Calculated properties

* TiCo₃Ni₅ (No. 44): PBEsol+DMFT γel 111.15 mJ/(mol K²)
* Ni₄Ag (No. 71): PBEsol+DMFT γel 116.00 mJ/(mol K²)